First-principles data

According to DFT-r2SCAN, Ba4Fe3ZrO12 (#123) has a density of 6.42 g/cm³, an energy above competing phases of 61 meV/atom, a cohesive energy of 5.63 eV/atom and a states at Fermi level of 0.07 per eV per atom.